DFT results

formula; symmetry; system; method; remark; result
vanadium molybdenum sulfide V₃MoS₈; Cm; at 600 kelvin; r2SCAN+rVV10; -; "median mean free path of heat-carrying phonons 34 nm; median group velocity of heat-carrying phonons 3.7 km/s; median τ of heat-carrying phonons 7.6 ps"
SrI₂ (strontium iodide); Pnma; -; HSE06; -; computed Eg 4.77 eV
NbZrO₄F; P222₁; -; r2SCAN; -; "hull distance 37 meV/atom; atomization energy per atom 6.82 eV/atom; density 4.75 g/cc"
BaCu₂Au₉ intermetallic; I4₁/amd; -; r2SCAN; -; "magnitude of the Cu quadrupole coupling constant 14.2 MHz; highest nuclear quadrupole resonance frequency of copper 7.17 MHz"
Co2Ir; P-3m1; -; r2SCAN; -; "maximum local magnetic moment 2.05 μ_B; spontaneous magnetization 0.00 T; Fermi-level spin polarization magnitude 0.00 %; energy change from FM to the most stable non-FM ordering -13 meV per magnetic atom"
Tm2O3; Ia-3; -; derived from DFT (r2SCAN); 4f levels left out; energy gap Eg of the r²SCAN calculation used as input to G₀W₀ 4.63 eV
calcium yttrium copper sulfide CaYCuS₃; Pnma; -; r2SCAN; -; "Y 4d orbital occupancy per atom 1.9; Cu 3d orbital occupancy per atom 9.7; occupied Cu 3d band center relative to the valence band maximum -2.15 eV; S 3p orbital occupancy per atom 5.0; occupied S 3p band center relative to the valence band maximum -3.19 eV"
Ba₂SrBi₂ intermetallic; P4/mbm; -; r2SCAN+rVV10; -; ρλ along the worst axis 876 ×10⁻¹⁶ Ω m²
BF₆P; P2₁; -; r2SCAN+rVV10; -; volume 14.1 A^3/atom
ZnO; -; V migration by the interstitial mechanism, wurtzite, charge +3, unpaired electrons: 2; CCSD(T) embedded in RPA+; "In r2SCAN a form with the displaced host atom further from the guest, or the host further rearranged, lies up to 0.3 eV below the lowest compact form; this method missed its lab check"; Em (3D) 1.32 eV
HfPd2Pt5; Fmmm; -; r2SCAN; -; "Hf 5d orbital occupancy per atom 2.8; centre of gravity of the occupied Hf 5d states with respect to the Fermi energy -3.66 eV; Pd 4d orbital occupancy per atom 9.3; centre of gravity of the occupied Pd 4d states with respect to the Fermi energy -2.70 eV; Pt 5d orbital occupancy per atom 8.9; centre of gravity of the occupied Pt 5d states with respect to the Fermi energy -3.34 eV"
a-Si₂N₂O; -; Ti-for-Si substitution (Ti_Si); HSE06; "this method failed its lab check in oxides; a learned potential made the glass"; "standard deviation of the thermodynamic transition level ε(0/-1) with respect to the VBM, over sites 0.52 eV; standard deviation of the thermodynamic transition level ε(-1/-2) with respect to the VBM, over sites 0.82 eV"